{"formula": "monoclinic Li5SbO5", "sg": "C2/m, monoclinic", "xc": "r2SCAN meta-GGA", "electron m* (∥ b) [m0]": 0.50, "m_e* at 12° from the ab-plane normal [m0]": 0.52, "m_e* (12° from [100]) [m0]": 0.72}
{"formula": "tetragonal Ag4BaTe3", "sg": "P4/mmm, tetragonal", "xc": "r2SCAN+rVV10", "effective mass of conduction electrons within the a–b plane [m0]": 0.31, "c-axis electron effective mass [m0]": 0.17}
{"formula": "hexagonal MnRbH3", "sg": "P63/mmc, hexagonal", "xc": "r2SCAN meta-GGA", "effective mass of conduction electrons within the a–b plane [m0]": 1.4, "c-axis electron effective mass [m0]": 0.72}
{"formula": "triclinic C12H10ClIN2", "sg": "P-1, triclinic", "xc": "r2SCAN+rVV10", "m_e* at 19° from the ab-plane normal [m0]": 1.7, "effective mass of electrons at an angle of 13° to the crystallographic b axis [m0]": 16, "m_e* (21° from [100]) [m0]": 28}
{"formula": "monoclinic silicon dichloride (SiCl2)", "sg": "C2/c, monoclinic", "xc": "r2SCAN+rVV10", "conduction-band effective mass along a [m0]": 2.1, "electron m* (∥ b) [m0]": 2.7, "conduction-band effective mass normal to the (001) plane [m0]": 3.5}
{"formula": "KHSeO3", "sg": "P-1", "xc": "r2SCAN meta-GGA", "electron effective mass along a direction 8° from [001] [m0]": 1.1, "electron effective mass at 7° from the normal to the ac plane [m0]": 1.4, "effective mass of conduction electrons along a direction inclined 8° to the reciprocal lattice vector a* [m0]": 4.3}
{"formula": "monoclinic Fe2CuCsCl8", "sg": "C2/m, monoclinic", "xc": "r2SCAN+U+rVV10", "electron m* (∥ b) [m0]": 4.8, "conduction-band effective mass along a [m0]": 8.1}
{"formula": "tetragonal SnCs2Br2F4", "sg": "I4/mmm, tetragonal", "xc": "r2SCAN+rVV10", "effective mass of conduction electrons within the a–b plane [m0]": 0.97, "c-axis electron effective mass [m0]": 0.29}
{"formula": "Na2MnFe2(PO4)3", "sg": "C2/c", "xc": "r2SCAN+U", "electron m* (∥ b) [m0]": 5.6, "c-axis electron effective mass [m0]": 20}
{"formula": "orthorhombic MgBa2As2", "sg": "Cmc21, orthorhombic", "xc": "r2SCAN+rVV10", "conduction-band effective mass along a [m0]": 0.24, "c-axis electron effective mass [m0]": 0.72, "electron m* (∥ b) [m0]": 0.99}
{"formula": "orthorhombic LiIO2F2", "sg": "Cmcm, orthorhombic", "xc": "r2SCAN meta-GGA", "conduction-band effective mass along a [m0]": 0.67, "c-axis electron effective mass [m0]": 1.5, "electron m* (∥ b) [m0]": 28}
{"formula": "monoclinic GdSbO4", "sg": "P21/c, monoclinic", "xc": "r2SCAN meta-GGA", "electron m* (∥ b) [m0]": 0.48, "m_e* at 4° from the ab-plane normal [m0]": 0.55, "m_e* (4° from [100]) [m0]": 0.67}